Computed values

crystal	symmetry	case	theory	molecular H₂O adsorption energy (DFT, r2SCAN) [eV]
CoTiSi	No. 62	(210) surface plane	DFT (r2SCAN)	-1.03
Al₄Ag₃Ta₄C₂	No. 6	(001) surface plane	DFT (r2SCAN)	-0.51